First-principles data

## Rb3Rh2IrSe6 (C2/m)
r²SCAN results
4p-projected electron count per Se site in the occupied bands: 4.6
Se 4p-band center vs. VBM (occupied states): -3.10 eV

## tin(II) sulfate (P-1)
r²SCAN+rVV10 results
5s-projected electron count per Sn site in the occupied bands: 1.8
Sn 5s-band center vs. VBM (occupied states): -3.28 eV
5p-projected electron count per Sn site in the occupied bands: 1.0
Sn 5p-band center vs. VBM (occupied states): -4.52 eV
3p-projected electron count per S site in the occupied bands: 1.2
S 3p-band center vs. VBM (occupied states): -7.26 eV

## ilmenite-type lithium metaniobate (R-3)
r²SCAN results
4d-projected electron count per Nb site in the occupied bands: 2.5
Nb 4d-band center vs. VBM (occupied states): -3.10 eV
2p-projected electron count per O site in the occupied bands: 4.9
O 2p-band center vs. VBM (occupied states): -1.69 eV

## TiRuIrIn (F-43m)
r²SCAN results
5s-projected electron count per In site in the occupied bands: 1.1
centroid of the occupied In 5s PDOS (EF = 0): -7.47 eV
5p-projected electron count per In site in the occupied bands: 2.3
centroid of the occupied In 5p PDOS (EF = 0): -4.32 eV